Simulation summary

Ni2ScZr (P4/mmm) / GGA-PBEsol / unit cell volume (4 atoms) 62.76 Å³
MgP2Zr (R-3m) / r²SCAN / unit cell volume (hexagonal axes) 228.1 Å³ / number of atoms in the cell 12 / volume per atom 19.01 Å³
AuNb (P4/nmm) / r²SCAN / unit cell volume 142.2 Å³ / number of atoms in the cell 8
Mg2Ti (P6/mmm) / HSE06 / unit cell volume (Z = 1) 60.14 Å³ / volume per atom 20.05 Å³
wurtzite indium monoantimonide (P63mc) / r²SCAN / unit cell volume 140.9 Å³ / number of atoms in the cell 4
Ba4OP2 (Cmce) / r2SCAN+D3(BJ)-ATM / unit cell volume 881.7 Å³ / number of formula units Z 4 / volume per atom 31.49 Å³
CuO6Sc3 (C2/m) / r²SCAN / unit cell volume 909.6 Å³ / number of atoms in the cell 80
AuCNiY2 (P4/mmm) / optB86b-vdW / unit cell volume (Z = 1) 90.23 Å³
BeCaS4Zn2 (P3m1) / r²SCAN / unit cell volume (Z = 1) 165.2 Å³ / volume per atom 20.65 Å³
BiO3Sb (R-3) / r2SCAN+rVV10 / unit cell volume (hexagonal axes) 468.6 Å³ / number of atoms in the cell 30 / volume per atom 15.62 Å³
AgGaSSe (I212121) / GGA-PBEsol / unit cell volume (Z = 4) 360.0 Å³ / volume per atom 22.50 Å³
Al4Dy3 (Immm) / r²SCAN / unit cell volume 317.9 Å³ / number of formula units Z 2 / volume per atom 22.71 Å³
AuLuTe2 (R-3m) / GGA-PBEsol / unit cell volume (hexagonal axes, 12 atoms) 412.8 Å³
Al2MoNi (Fm-3m) / AM05 / unit cell volume 212.9 Å³ / number of atoms in the cell 16
Ba5O10Ru2 (P63/mmc) / r²SCAN / unit cell volume 552.2 Å³ / number of formula units Z 2
ordered AlP0.25As0.75 (Pmm2) / r²SCAN / unit cell volume 177.9 Å³ / number of atoms in the cell 8